Simulation summary

DFT (r2SCAN) predicts that Rb2LiPO4 (No. 36) has an electron Frohlich coupling of 3.66, an electron polaron binding of 147 meV, an electron polaron mass of 1.1 m_e and a mean longitudinal polar phonon of 38 meV. hybrid DFT (HSE06) gives monoclinic AlNbO4 (remark: doubtful: it includes the strain energy of another functional's geometry) a formation energy of -2.9 eV/atom. r²SCAN+rVV10 predicts that Li3PaV2Te6 (No. 12) has a distance to the next valence band of its spin of 0.01 eV. DFT (r2SCAN) gives Ag3CrO4F (No. 215) an electron Frohlich coupling of 3.00, an electron polaron binding of 108 meV, an electron polaron mass of 4.8 m_e, a hole Frohlich coupling of 2.20, a hole polaron binding of 79 meV and a hole polaron mass of 2.1 m_e. DFT (r2SCAN) predicts that SnNb6S8 (No. 147) has a states at the Fermi level per eV per atom of its element (Sn 5s) of 0.009, a states at the Fermi level per eV per atom of its element (Sn 5p) of 0.15, a states at the Fermi level per eV per atom of its element (Nb 4d) of 0.26 and a states at the Fermi level per eV per atom of its element (S 3p) of 0.039. DFT (r2SCAN) gives Hf3Au4 (No. 139) a unscreened plasma energy of free electrons of 3.90 eV, a least unscreened plasma energy over polarisations of 2.34 eV, a lowest plasmon of 11.45 eV, a sunlight absorbed by an opaque piece of 50 %, a daylight through a 10 nm film of 24 % and a width of hyperbolic range of 0.00 eV. r²SCAN and r²SCAN+rVV10 gives MgS2O6F2 (No. 147) a static dielectric constant of 4. DFT (r2SCAN) predicts that Y2Mn2B2C (No. 12) has a shear modulus of 75.4 GPa, a Young's modulus of 188 GPa, a Poisson ratio of 0.25, a density of 5.51 g/cm³, a hydrostatic bulk modulus of 126 GPa and a universal anisotropy index of 0.41.